crystal & space group & case & theory & remark & result & measured \\
\hline
rock-salt CaSe & Fm$\bar{3}$m, #225 & biaxial ε$_{∥}$ = +2.4%, (001) plane & SevenNet-0 (machine-learned potential) & - & ΔE vs. the undeformed cell 8.359 meV per atom; average in-plane normal stress (+ tensile, − compressive) 1.994 GPa & - \\
PdGe$_{2}$ & Pa$\bar{3}$, #205 & - & GGA-PBE & - & volume 19.1 Å^3/atom & - \\
CdMnGa4S8 & P-4 & - & r2SCAN+rVV10 & - & volumetric mass density 3.80 g/cm³; energy above the convex hull of competing phases 1 meV per atom; cohesive energy per atom 3.84 eV atom⁻¹ & - \\
C$_{2}$HN$_{3}$Cl$_{4}$ & P1, #1 & - & r2SCAN+D3 & - & volume 19.6 Å^3/atom & - \\
rutile TiO$_{2}$(001) surface & - & 4.4 Å thick & PBE+U & doubtful: it includes the strain energy of another functional's geometry & E$_{surf}$ 2.04 J m⁻² & TiO2 (rutile, P42/mnm): mean surface energy = 2.2 J/m² (surface enthalpy) \\
MoTiN$_{2}$ & P6$_{3}$/mmc, #194 & - & GGA-PBEsol & - & resistivity ρ at 300 K 70.9 μΩ·cm & - \\
SrCdSiS4 & I-4 & - & r2SCAN+rVV10 & - & volumetric mass density 3.61 g/cm³; energy above the convex hull of competing phases 15 meV per atom; cohesive energy per atom 4.22 eV atom⁻¹ & SrCdSiS4 (orthorhombic): density = 3.559 g/cm³ (single crystal, calculated from X-ray cell) \\
Pd$_{3}$LaB$_{2}$ & P6/mmm, #191 & - & r2SCAN meta-GGA & - & volumetric mass density 9.16 g/cm³; energy above the convex hull of competing phases 303 meV per atom; cohesive energy per atom 5.14 eV atom⁻¹; total density of states (TDOS) at E$_{F}$ 0.70 per eV per atom & - \\
SnSi$_{3}$ & P$\bar{4}$m2, #115 & - & GGA-PBE & - & ΔE$_{mix}$ vs. Fd$\bar{3}$m Sn and Fd$\bar{3}$m Si 122.2 meV per atom & - \\
Sr$_{6}$SbAsN$_{2}$ & Fm$\bar{3}$m, #225 & spin polarisation off & r2SCAN+rVV10 & - & modulus of elasticity in shear 43.4 GPa; elastic modulus 102 GPa & - \\
AlBNSb & R3m & - & DFT-LDA & - & lowest ω$_{opt}$(Γ) (< 0 if imaginary) 77.21 1/cm & - \\
cubic Laves phase Ni$_{2}$La & - & - & r2SCAN meta-GGA & - & magnetic moment 0.00 μB per atom & - \\